We ran r²SCAN+rVV10 on trigonal MnCsIO6 [P312] and found that its unit-cell volume is 148.0 Å³, its number of formula units Z is 1 and its volume per atom is 16.45 Å³.

We ran AM05 on hexagonal ScLaO3 [P6_3/mmc] and found that its unit cell volume (Z = 2) is 148.4 Å³ and its volume per atom is 14.84 Å³.

We ran HSE on orthorhombic GaIn3Sr2S8 [P222] and found that its unit cell volume is 361.2 Å³, its number of formula units Z is 1 and its volume per atom is 25.80 Å³.

We ran r²SCAN+rVV10 on monoclinic MnTeS2 [P2/m] and found that its cell volume is 373.6 Å³ and its number of formula units Z is 4.

When VFeO3 [R3] is calculated with SevenNet-0 (machine-learned potential), the conventional cell volume (hexagonal axes, 30 atoms) is 316.9 Å³.

When B2 YRh [Pm-3m] is calculated with RPBE, the unit-cell volume is 41.56 Å³ and the number of atoms in the cell is 2.

We ran r²SCAN on monoclinic Mo2HfO5 [Pc] and found that its unit cell volume (Z = 10) is 920.0 Å³.

When trigonal TiMgCl6 [P3] is calculated with GGA-PBEsol, the unit cell volume is 553.1 Å³ and the number of atoms in the cell is 24.

When triclinic C8H10N2O6 [P1] is calculated with rVV10 (remark: doubtful: the cell isn't fully relaxed), the cell volume is 235.2 Å³ and the number of atoms in the cell is 26.

We ran PET-OMat-S (machine-learned potential) on rhombohedral MgSiP2 [R-3m] and found that its unit cell volume (hexagonal axes, Z = 3) is 200.7 Å³ and its volume per atom is 16.72 Å³.

We ran GGA-PBEsol on monoclinic Sb7O5F11 [C2] and found that its conventional cell volume (Z = 2) is 673.1 Å³.

We ran GGA-PBEsol on rhombohedral GaCu2Ca [R-3m] and found that its conventional cell volume (hexagonal axes) is 222.0 Å³ and its number of atoms in the cell is 12.

We ran MACE-MPA-0 (machine-learned potential) on trigonal Sn2Ge7Pb3 [P3m1] and found that its unit cell volume (12 atoms) is 355.6 Å³ and its volume per atom is 29.63 Å³.

We ran r²SCAN on monoclinic Au6HfMg5 [C2/m] and found that its unit-cell volume is 431.7 Å³, its number of formula units Z is 2 and its volume per atom is 17.99 Å³.

When tetragonal NaKCs6S4 [I-42m] is calculated with HSE, the volume of the conventional unit cell is 1002 Å³ and the number of formula units Z is 2.

We ran GGA-PBE on orthorhombic Ga3As2Sb [Imm2] and found that its conventional cell volume (Z = 2) is 310.7 Å³ and its volume per atom is 25.89 Å³.

We ran HSE on cubic SnZnCa [F-43m] and found that its unit cell volume is 300.7 Å³, its number of formula units Z is 4 and its volume per atom is 25.05 Å³.

We ran r²SCAN on rhombohedral Ti2ZnBaN4 [R3] and found that its unit-cell volume (hexagonal axes) is 401.3 Å³ and its number of atoms in the cell is 24.

When orthorhombic Ru5CoWTa [Immm] is calculated with PET-OMat-S (machine-learned potential), the cell volume (Z = 2) is 226.8 Å³.

We ran PBE+D3(BJ) on triclinic ordered Sb2Se0.5Te2.5 [P1] (remark: doubtful: it relaxed to a cell whose proportions differ from the given one's by over 8%) and found that its volume of the unit cell is 306.1 Å³, its number of atoms in the cell is 10 and its volume per atom is 30.61 Å³.

We ran GGA-PBEsol on orthorhombic Sb2S2Se [Immm] and found that its unit-cell volume (10 atoms) is 264.0 Å³ and its volume per atom is 26.40 Å³.

When monoclinic AsP3 [Cm] is calculated with r²SCAN+rVV10, the volume of the conventional unit cell (Z = 2) is 181.0 Å³.

When tetragonal MoHfC2 [P4/mmm] is calculated with GGA-PBEsol, the cell volume V (4 atoms) is 44.29 Å³.

When monoclinic ordered Mg0.75Zn0.25Se [Cm] is calculated with PBE+D3, the unit cell volume (16 atoms) is 410.5 Å³.